Calculated properties

[HSE] hexagonal delafossite CuYO2: magnetic moment = 0.00 μB/formula unit
[BEEF-vdW] W2FePt9 (P4/mmm) (remark: another spin order may be lower): magnetic moment = 2.23 μB/formula unit
[PBE+U] Ca2Mn3O5 (Cmmm) (remark: another spin order may be lower): magnetic moment = 13.96 μB/formula unit
[r²SCAN] Ba2Sr (Immm): magnetic moment = 0.08 μB/formula unit